Simulation summary

When the Hg0.6875Zn0.3125S0.5Te0.5/CdSe0.9375S0.0625 heterojunction grown on GaSb(001) is calculated with HSE06 with spin–orbit coupling, the conduction band lineup (CdSe0.9375S0.0625 measured from Hg0.6875Zn0.3125S0.5Te0.5) is 0.352 eV, the valence band lineup (Hg0.6875Zn0.3125S0.5Te0.5 measured from CdSe0.9375S0.0625) is 0.595 eV, the calculated band gap of Hg0.6875Zn0.3125S0.5Te0.5 is 0.465 eV and the calculated band gap of CdSe0.9375S0.0625 is 1.412 eV.
We ran a dielectric-dependent hybrid with spin–orbit coupling on BaTiO3/KTaO3 on KTaO3(001) (remark: this method failed a lab check: barrier for electrons) and found that its conduction band lineup (KTaO3 measured from BaTiO3) is 0.214 eV.
We ran HSE06 with spin–orbit coupling on the ZnTe/AlSb0.75As0.25 heterojunction grown on GaSb(110) (remark: this method failed a lab check: barrier for electrons) and found that its conduction band lineup (AlSb0.75As0.25 measured from ZnTe) is -0.174 eV.
When the Zn0.9375Cd0.0625S0.6875Te0.3125/Mg0.3125Zn0.6875Se heterojunction grown on GaAs(110) is calculated with HSE06 with spin–orbit coupling, the conduction band lineup (Mg0.3125Zn0.6875Se measured from Zn0.9375Cd0.0625S0.6875Te0.3125) is 0.110 eV, the valence band lineup (Zn0.9375Cd0.0625S0.6875Te0.3125 measured from Mg0.3125Zn0.6875Se) is 0.529 eV, the calculated band gap of Zn0.9375Cd0.0625S0.6875Te0.3125 is 1.957 eV and the calculated band gap of Mg0.3125Zn0.6875Se is 2.597 eV.
When Si0.53125Ge0.46875/Si0.21875Ge0.78125 on Si0.53125Ge0.46875(001) is calculated with HSE06 with spin–orbit coupling, the conduction band lineup (Si0.21875Ge0.78125 measured from Si0.53125Ge0.46875) is 0.170 eV, the valence band lineup (Si0.53125Ge0.46875 measured from Si0.21875Ge0.78125) is -0.329 eV, the calculated band gap of Si0.53125Ge0.46875 is 0.975 eV and the calculated band gap of Si0.21875Ge0.78125 is 0.816 eV.
When the GaSb0.625As0.375/In0.0625Ga0.9375As0.3125Sb0.6875 heterojunction grown on GaSb(001) is calculated with HSE06 with spin–orbit coupling, the conduction band lineup (In0.0625Ga0.9375As0.3125Sb0.6875 measured from GaSb0.625As0.375) is 0.0478 eV, the valence band lineup (GaSb0.625As0.375 measured from In0.0625Ga0.9375As0.3125Sb0.6875) is -0.000585 eV, the calculated band gap of GaSb0.625As0.375 is 0.254 eV and the calculated band gap of In0.0625Ga0.9375As0.3125Sb0.6875 is 0.301 eV.
We ran HSE06 with spin–orbit coupling on the Si0.40625Ge0.53125Sn0.0625/Ge0.1875Si0.8125 heterojunction grown on Si0.75Ge0.25(001) and found that its conduction band lineup (Ge0.1875Si0.8125 measured from Si0.40625Ge0.53125Sn0.0625) is -0.179 eV, its valence band lineup (Si0.40625Ge0.53125Sn0.0625 measured from Ge0.1875Si0.8125) is 0.554 eV, its calculated band gap of Si0.40625Ge0.53125Sn0.0625 is 0.632 eV and its calculated band gap of Ge0.1875Si0.8125 is 1.01 eV.
When Al0.25Ga0.75N/In0.25Al0.3125Ga0.4375N on GaN(0001) is calculated with HSE06 with spin–orbit coupling, the conduction band lineup (In0.25Al0.3125Ga0.4375N measured from Al0.25Ga0.75N) is -0.608 eV, the calculated band gap of Al0.25Ga0.75N is 3.683 eV and the calculated band gap of In0.25Al0.3125Ga0.4375N is 2.904 eV.